DFT results

| formula | symmetry | case | theory | remark | result |
|---|---|---|---|---|---|
| CaGeSiO5 | C2/c, monoclinic | Sb substitutional on Ge | r2SCAN with HSE06 band edges | - | zero-phonon energy for hole capture at a centre of charge -1 4.26 eV; structural relaxation energy after a defect of charge -1 captures a hole 1.56 eV; average phonon energy for hole capture in charge state -1 64 meV; lower bound on the Huang–Rhys factor S for hole capture in charge state -1 24.3; PL peak position for radiative hole capture by the -1 charge state 2.69 eV |
| Ag5F2 | C2/m, monoclinic | - | r²SCAN | - | plasma energy 4.56 eV; rms electron group velocity at EF 8.80 ×10⁵ m/s; product of resistivity and mean free path 21.9 ×10⁻¹⁶ Ω m²; plasma frequency along the direction where it is lowest 2.38 eV; plasma frequency along the direction where it is highest 6.34 eV; figure of merit ρλ along the optimal transport axis 11.8 ×10⁻¹⁶ Ω m² |
| Ti2CrAg | P4/mmm, tetragonal | - | r²SCAN | - | CIELAB lightness L* 79; redness (a*) 1; CIE 1976 b* coordinate 2; C* value in CIELAB color space 3 |
| Ca6CeTe8 | Fm-3m, cubic | - | r2SCAN+rVV10 | - | mean atomic volume 33.8 Å³/atom |
| AlW4Se8 | F-43m | - | r²SCAN | - | E above hull 79 meV atom⁻¹; cohesive energy (E_coh) 4.86 eV per atom; D_calc 8.63 g/cc; E_form (SOC) -0.558 eV per atom |
| CsBiSiS4 | P2_1/c, monoclinic | - | r2SCAN+rVV10 shifted to the HSE06 gap | - | long-wavelength refractive index 2.40; optical dielectric constant 5.77; n(589 nm) 2.56; static electronic birefringence 0.120; double refraction for 589 nm light 0.161; Abbe no. 11 |
| Au12Ge | Im-3 | - | r²SCAN | - | Bader volume averaged over Au sites 18.3 Å³; Bader volume averaged over Ge sites 13.1 Å³ |
| Tl2CaGeCl6 | R-3, rhombohedral | - | r2SCAN+rVV10 shifted to the HSE06 gap | - | energy at which direct absorption first reaches 1 per micrometre 4.57 eV; calculated absorption onset relative to the band gap 0.20 eV; energy at which direct absorption first reaches 10 per micrometre 4.76 eV; α at 589 nm (direct transitions only) 0.00 per μm; ideal PCE at 0.5 μm absorber thickness (direct transitions only) 0.0 % |
| PdCu5Au6 | Cmmm, orthorhombic | - | r²SCAN | - | nearest-neighbour bond length d(Cu–Au) 2.66 angstrom; nearest-neighbour bond length d(Pd–Au) 2.76 angstrom |
| junitoite (CaZn2Si2O7·H2O) | - | - | r²SCAN | - | elastic stiffness constant C11 149 GPa; elastic stiffness constant C12 63.8 GPa; elastic stiffness constant C13 76.1 GPa; elastic stiffness constant C22 159 GPa; elastic stiffness constant C23 81.6 GPa; elastic stiffness constant C33 170 GPa |
| La3Cu | Cmcm, orthorhombic | - | r²SCAN | metallic, and in good metals electrons carry most of the heat | bulk/shear modulus ratio 2.88; longitudinal sound velocity vL 2.65 km/s; transverse acoustic velocity 1.29 km/s; average sound speed v_avg 1.45 km/s; θD 138 K; minimum lattice thermal conductivity 0.30 W/mK |
| Nb5Se4 | I4/m | (120) surface | r²SCAN | perhaps lowered by a distortion | surface energy 0.73 J/m2 |
| KLiThS3 | Cmcm, orthorhombic | - | r2SCAN+rVV10 | - | nearest-neighbour bond length d(Li–S) 2.38 angstrom; nearest-neighbour bond length d(Th–S) 2.78 angstrom; nearest-neighbour bond length d(K–S) 3.22 angstrom |
| TiSi | Cmmm | neutral Ti vacancy, 32-atom cell, Ti-rich | PBEsol | - | formation energy E_f 1.59 eV |
| Nb2RuPdSn2 | I-42d | - | r²SCAN | - | me* (∥ ab) 0.60 mₑ; electron mass parallel to the c-axis 1.0 mₑ |
| Ni3Se4O10Cl2 | C2/m | - | r2SCAN+U | - | saturation magnetization 0.084 T |
| FrAuS | Cmcm, orthorhombic | - | r2SCAN+rVV10 | - | Au 5d PDOS per atom integrated over occupied states 9.6; normalized first moment of the occupied Au 5d projected density of states about the VBM -3.51 eV; S 3p PDOS per atom integrated over occupied states 4.9; normalized first moment of the occupied S 3p projected density of states about the VBM -2.64 eV |
| ordered Cs0.5K0.5CaSb | P4mm, tetragonal | - | LDA | - | total (electronic + ionic) dielectric constant 12.6 |
| Y2AgZn2 | C2/m | - | r²SCAN | - | CIELAB lightness L* 80; redness (a*) 1; CIE 1976 b* coordinate 9; C* value in CIELAB color space 10 |
| Al6PAs5 | R3, rhombohedral | - | MACE-MPA-0 (machine-learned potential) | - | mean atomic volume 23.1 Å³/atom |
| Ca2P2Se6 | P2_1/c, monoclinic | - | r²SCAN | - | formation energy per atom -1.06 eV per atom |
| Cd3Hg3SeTe5 | Cm, monoclinic | - | Stillinger-Weber (force field) | - | VRH shear modulus G 17.83 GPa; polycrystalline Young's modulus (Hill) 47.11 GPa; Poisson's ratio from the Hill-averaged bulk and shear moduli 0.321 |
| Rh3AgZn4 | P4/mmm, tetragonal | - | r²SCAN | - | CIELAB lightness L* 80; redness (a*) 0.00; CIE 1976 b* coordinate 5; C* value in CIELAB color space 5 |
| trigonal Ta2C (10-10) on a hexagonal AlN (10-10) substrate | - | - | r2SCAN+rVV10 with HSE06 band edges | this method failed a lab check: a barrier's change between two metals on one substrate | n-type SBH 2.59 eV; p-type SBH 3.06 eV |